Calculated properties

## non-crystalline SiYON (29.1 at.% Si, 11.3 at.% Y, 28.6 at.% O and 31 at.% N)
r²SCAN+rVV10 results
remark: a learned potential made the glass
specific heat capacity in the harmonic approximation at 500 K: 0.743 kJ/(kg K)
specific heat capacity in the harmonic approximation at 600 K: 0.788 kJ/(kg K)

## intermetallic TaAu$_4$ (space group I4/mmm)
PET-MAD-S 1.6 (machine-learned potential) results
mean atomic volume: 17.6 Å³/atom